DFT results

orthorhombic ScYBa<sub>2</sub>S<sub>5</sub> in #36 / r²SCAN+rVV10 / rms displacement at 298 K (Sc, a): 0.085 Å / rms displacement at 298 K (Sc, b): 0.102 Å / rms displacement at 298 K (Sc, c): 0.105 Å / rms displacement at 298 K (S, a): 0.096 Å / rms displacement at 298 K (S, b): 0.090 Å / rms displacement at 298 K (S, c): 0.103 Å
rhombohedral TiCr<sub>3</sub>Cu<sub>2</sub>S<sub>8</sub> in #166 / r²SCAN / rms displacement at 298 K (Cu, c): 0.090 Å / rms displacement at 298 K (Cu, perpendicular to c): 0.095 Å / rms displacement at 298 K (Cr, c): 0.081 Å / rms displacement at 298 K (Cr, perpendicular to c): 0.079 Å / rms displacement at 298 K (Ti, c): 0.125 Å / rms displacement at 298 K (Ti, perpendicular to c): 0.098 Å
orthorhombic Pd<sub>3</sub>Cs<sub>2</sub>Se<sub>4</sub> in #69 / r²SCAN+rVV10 / rms displacement at 298 K (Se, a): 0.133 Å / rms displacement at 298 K (Se, b): 0.120 Å / rms displacement at 298 K (Se, c): 0.155 Å
monoclinic Mg<sub>11</sub>Cu<sub>2</sub>O<sub>13</sub> in #12 / r²SCAN / rms displacement at 298 K (Cu, a): 0.063 Å / rms displacement at 298 K (Cu, b): 0.063 Å / rms displacement at 298 K (Cu, c): 0.071 Å / rms displacement at 298 K (Mg, a): 0.066 Å / rms displacement at 298 K (Mg, b): 0.063 Å / rms displacement at 298 K (Mg, c): 0.066 Å
monoclinic VP<sub>2</sub>O<sub>7</sub> in #15 / r²SCAN+U / rms displacement at 298 K (O, a): 0.098 Å / rms displacement at 298 K (O, b): 0.109 Å / rms displacement at 298 K (O, c): 0.099 Å
orthorhombic InNi<sub>2</sub>La in #51 / r²SCAN / rms displacement at 298 K (La, a): 0.093 Å / rms displacement at 298 K (La, b): 0.097 Å / rms displacement at 298 K (La, c): 0.107 Å / rms displacement at 298 K (Ni, a): 0.113 Å / rms displacement at 298 K (Ni, b): 0.083 Å / rms displacement at 298 K (Ni, c): 0.109 Å
hexagonal lithium zinc antimonide / r²SCAN / rms displacement at 298 K (Li, c): 0.222 Å / rms displacement at 298 K (Li, perpendicular to c): 0.178 Å / rms displacement at 298 K (Zn, c): 0.117 Å / rms displacement at 298 K (Zn, perpendicular to c): 0.114 Å / rms displacement at 298 K (Sb, c): 0.094 Å / rms displacement at 298 K (Sb, perpendicular to c): 0.097 Å
LaBi2O4I in P4/mmm / r²SCAN / rms displacement at 298 K (I, c): 0.132 Å / rms displacement at 298 K (I, perpendicular to c): 0.118 Å
monoclinic VFe<sub>3</sub>Zn<sub>2</sub>O<sub>8</sub> in #12 / r²SCAN+U / rms displacement at 298 K (Zn, a): 0.074 Å / rms displacement at 298 K (Zn, b): 0.075 Å / rms displacement at 298 K (Zn, c): 0.073 Å / rms displacement at 298 K (Fe, a): 0.076 Å / rms displacement at 298 K (Fe, b): 0.068 Å / rms displacement at 298 K (Fe, c): 0.071 Å
monoclinic PdPb<sub>2</sub>Cl<sub>6</sub> in #14 / r²SCAN+rVV10 / rms displacement at 298 K (Pb, a): 0.140 Å / rms displacement at 298 K (Pb, b): 0.151 Å / rms displacement at 298 K (Pb, c): 0.145 Å / rms displacement at 298 K (Pd, a): 0.120 Å / rms displacement at 298 K (Pd, b): 0.118 Å / rms displacement at 298 K (Pd, c): 0.114 Å
SrCaMgAsP in Cmc21 / r²SCAN+rVV10 / rms displacement at 298 K (Sr, a): 0.099 Å / rms displacement at 298 K (Sr, b): 0.093 Å / rms displacement at 298 K (Sr, c): 0.128 Å / rms displacement at 298 K (Ca, a): 0.095 Å / rms displacement at 298 K (Ca, b): 0.106 Å / rms displacement at 298 K (Ca, c): 0.086 Å
GdRe4Si2 in Pnnm / r²SCAN / rms displacement at 298 K (Gd, a): 0.064 Å / rms displacement at 298 K (Gd, b): 0.059 Å / rms displacement at 298 K (Gd, c): 0.075 Å / rms displacement at 298 K (Re, a): 0.056 Å / rms displacement at 298 K (Re, b): 0.051 Å / rms displacement at 298 K (Re, c): 0.047 Å